Formula; Method; Remark; Barrier height for holes going from AgAlSe₂ to AlInP₂ [eV]; Barrier height for electrons going from AlInP₂ to AgAlSe₂ [eV]
AgAlSe₂(110) [I4̄2d]/AlInP₂(100) [P4̄m2] [zincblende (110)] interface, lattice match 2; r2SCAN+rVV10 with dielectric-dependent hybrid r2SCAN band edges; this method missed its lab check; -0.50; -0.09